First-principles data

Within DFT-PBE, BrKO3 (R3m) is found to have a calculated band-gap energy of 3.9 eV.
Within SevenNet-l3i5 (machine-learned potential), AuCuSnBi (P3m1) (+2% biaxial strain in the (11-20) plane, other dimensions held) is found to have a lowest optical phonon frequency at Γ (imaginary shown as negative) of 38.89 cm^-1.
Within DFT-r2SCAN, GaMn2NaO4 (I-4) is found to have a density of 4.28 g/cm3, a decomposition energy ΔE_d (compound minus competing phases) of 50 meV/atom and a cohesive energy (E_coh) of 4.65 eV per atom.
Within DFT-r2SCAN, VW4C4N (P3m1) is found to have a net spin moment of 0.0 μB/atom.
Cl5Cs2IPd (I4mm) was studied in r2SCAN+rVV10, where its net spin moment equals 0.0 μB/atom.
La2NiO6Tc (P2_1/c) (double counting: following, kelvin: 600) was studied in PBEsol+DMFT at 600 K, paramagnetic, where its PM-phase electronic gap within DMFT equals 1.3 eV and its largest equal-time local moment ⟨m_z²⟩^(1/2) from dynamical mean-field theory (DMFT) equals 2.85 Bohr magnetons.
A free-standing 2D crystal of IrTaTe4 (Pmn2_1) (1 layer) was studied in r2SCAN+D3(BJ), where its formation energy from the elements equals -0.3 eV per atom.
KLiS2Zn (I-4m2) was studied in DFT-r2SCAN, where its density equals 2.84 g/cm3, its decomposition energy ΔE_d (compound minus competing phases) equals -30 meV/atom and its cohesive energy (E_coh) equals 3.28 eV per atom.
Within PET-MAD-S 1.6 (machine-learned potential), AuCuPd2Sn (P3m1) is found to have a lowest optical phonon frequency at Γ (imaginary shown as negative) of 65.31 cm^-1.
Sc3Se8 (R-3) was studied in DFT-r2SCAN, where its highest magnetic moment on any atom equals 0.24 Bohr magnetons, its μ_0M_s equals 0.00 T and its energy advantage of parallel spin alignment over the best alternative arrangement equals -10 meV per magnetic atom.
Within r2SCAN+rVV10, Bi2CN2O2 (Cmce) is found to have a frequency of the softest optical mode at the Brillouin-zone center of -51 cm^-1 and a maximum zone-center phonon frequency with LO-TO splitting of 2044 cm^-1.
HgLu2Ru (P4/mmm) was studied in DFT-r2SCAN, where its formation energy from the elements equals -0.6 eV per atom.